With DFT (r2SCAN), we obtain for tetragonal SrPd₃As [No. 129] a perceptual lightness L* of 76, a CIELAB a* (+ red, − green) of -3, a b* (CIELAB color) of 6 and a CIELAB chroma C* of 6.

Calculations on amorphous Sb24As10Te58Se8 with r²SCAN+rVV10 (remark: a learned potential made the glass) yield a mass density of 5.68 g/cm3.